Calculated properties

| compound | symmetry | functional | unit cell volume [Å³] | number of formula units Z |
|---|---|---|---|---|
| RbTlCaBr6 | P-31c | r²SCAN+rVV10 | 665.5 | 2 |
| Zr2PbC | P63/mmc | DFT (r2SCAN) | 149.4 | 2 |